Pt7Ge in Fm-3m, #225 / PBEsol / unit cell volume (32 atoms): 479.0 Å³ / volume per atom: 14.97 Å³
C15H6F4INO in P2_1, #4 / r2SCAN+rVV10 / unit cell volume (56 atoms): 639.5 Å³
Ba4Te3O in Pm-3m / rMS-RPBEl / unit cell volume (8 atoms): 328.2 Å³
UCe2Tl2Se6 in C2/m, #12 / r2SCAN+rVV10 / unit cell volume (Z = 2): 722.7 Å³ / volume per atom: 32.85 Å³
Cr3V5 in R32, #155 / HSE06 / unit cell volume (hexagonal axes, 24 atoms): 299.5 Å³
TlRbI2 in R3m, #160 / PET-MAD-S 1.6 (machine-learned potential) / unit cell volume (hexagonal axes): 565.4 Å³ / number of formula units Z: 3
ZnMg2O3 in P-3m1, #164 / r2SCAN+U / unit cell volume: 56.64 Å³ / number of atoms in the cell: 6
Al8Co4Ti in I4/mmm, #139 / PW91 / unit cell volume (Z = 2): 354.3 Å³
HfCd4PbO8 in P2/m, #10 / r2SCAN / unit cell volume: 184.0 Å³ / number of formula units Z: 1
AuCa2O2Cl in R-3m, #166 / r2SCAN / unit cell volume (hexagonal axes, 18 atoms): 339.8 Å³ / volume per atom: 18.88 Å³
LiRbH2Br4 in I222, #23 / PET-MAD-S 1.6 (machine-learned potential) / unit cell volume: 437.3 Å³ / number of formula units Z: 2
PbGe7 in Pmm2, #25 / GFN1-xTB (tight binding) / unit cell volume: 209.0 Å³ / number of formula units Z: 1